First-principles data

| formula | method | remark | electron barrier [eV] | hole barrier [eV] |
|---|---|---|---|---|
| P-6m2 MoC(11-20) on P-1 HfZrO4(101) [baddeleyite (-101)], fit 2 | r²SCAN+rVV10 with HSE06 band edges | this method failed a lab check: a barrier's change between two metals on one substrate | 2.16 | 3.21 |
| YGa2(0001) [P6/mmm]/MgO(100) [Fm-3m] stack | r²SCAN+rVV10 with HSE06 band edges | this method failed a lab check: a barrier's change between two metals on one substrate | 1.47 | 5.22 |